Calculated properties

r2SCAN+rVV10 predicts that Al3AsTe3 in Cm has a DOS effective mass md* of the conduction band of 0.84 m₀, an effective density of states at the conduction band edge at 300 K of 1.9e+19 per cm³, an energy distance from the lowest conduction band to the next of 0.22 eV, an effective mass (holes) of 0.69 m₀, a density-of-states mass md* for holes of 2.5 m₀ and an effective density of states in the valence band at 300 K of 9.9e+19 per cm³.